Calculated properties

Q: What does PBEsol give for Mo3Si4C7 (R3m)?
A: The cell volume V (hexagonal axes) is 473.1 Å³ and the number of formula units Z is 3.

Q: What does PBE give for MgZnNF (P-6m2)?
A: The cell volume is 49.44 Å³ and the number of atoms in the cell is 4.

Task: estimate the r²SCAN+rVV10 result for ordered Ti2Ni2InSb0.5P0.5 (I-4).
Answer: cell volume V (24 atoms) 386.2 Å³ and volume per atom 16.09 Å³

Task: estimate the PET-OMAD-S (machine-learned potential) result for SnPtCo2O4 (C2/m).
Answer: volume of the conventional unit cell 172.2 Å³ and number of formula units Z 2

Task: estimate the r²SCAN+rVV10 result for Cr3Co4Zn (R-3m).
Answer: unit cell volume (hexagonal axes, 24 atoms) 268.1 Å³

Task: estimate the PBEsol+U result for ordered Hf0.5Ti0.5O2 (I4_1/a).
Answer: cell volume 253.0 Å³, number of atoms in the cell 24 and volume per atom 10.54 Å³

Q: What does optB88-vdW give for HfTaC2 (R-3m)?
A: The unit cell volume (hexagonal axes) is 140.1 Å³ and the number of atoms in the cell is 12.

Task: estimate the r²SCAN+rVV10 result for Ge3As2Se3 (P2).
Answer: conventional cell volume 211.8 Å³, number of atoms in the cell 8 and volume per atom 26.48 Å³

Task: estimate the vdW-DF3-opt2 result for rock-salt CaSe (Fm-3m).
Answer: conventional cell volume 203.1 Å³ and number of formula units Z 4

Q: What does MACE-MPA-0+D3(BJ) (machine-learned potential) give for MgHgS2 (C2/c)?
A: The unit-cell volume is 339.7 Å³ and the number of formula units Z is 4.

Task: estimate the MS2 result for half-Heusler MnPtSn (F-43m).
Answer: unit cell volume 236.2 Å³ and number of formula units Z 4

Task: estimate the r2SCAN result for Cd3ZnTeSe3 (Amm2).
Answer: cell volume V 460.4 Å³ and number of formula units Z 2

Task: estimate the WC result for Cs2LiBiBr6 (Fm-3m).
Answer: volume of the conventional unit cell (Z = 4) 1377 Å³ and volume per atom 34.44 Å³

Task: estimate the PBEsol result for Ba2Au3Pb (Pmm2).
Answer: volume of the conventional unit cell (Z = 1) 171.6 Å³

Task: estimate the PET-OMAD-S (machine-learned potential) result for InAs.
Answer: unit cell volume (8 atoms) 226.2 Å³

Task: estimate the optB88-vdW result for HfIr2Si2 (I4/mmm).
Answer: cell volume V 156.5 Å³, number of formula units Z 2 and volume per atom 15.65 Å³

Q: What does r²SCAN+rVV10 give for Be5PoTe4 (I-4m2)?
A: The conventional cell volume (Z = 2) is 457.6 Å³.

Q: What does HSE06 give for Cs3PoF (Pm-3m)?
A: The unit cell volume is 208.6 Å³ and the number of formula units Z is 1.

Q: What does PBE give for BaCO3 (Pnma)?
A: The unit cell volume is 345.7 Å³ and the number of formula units Z is 4.

Q: What does r2SCAN give for Sc2Mn5 (P1)?
A: The unit-cell volume is 353.6 Å³ and the number of atoms in the cell is 21.

Q: What does r2SCAN give for BaZn2GaAl (I4mm)?
A: The cell volume is 223.1 Å³, the number of formula units Z is 2 and the volume per atom is 22.31 Å³.

Q: What does SevenNet-0 (machine-learned potential) give for Pb2AsNbO6 (Pmm2) (remark: doubtful: it relaxed to a cell whose proportions differ from the given one's by over 8%)?
A: The conventional cell volume is 162.5 Å³, the number of atoms in the cell is 10 and the volume per atom is 16.25 Å³.

Task: estimate the PBEsol result for In6Al7 (R-3m).
Answer: cell volume (hexagonal axes, Z = 3) 811.9 Å³ and volume per atom 20.82 Å³

Q: What does r²SCAN+rVV10 give for CdI2-type HfS2?
A: The unit cell volume is 66.73 Å³ and the number of atoms in the cell is 3.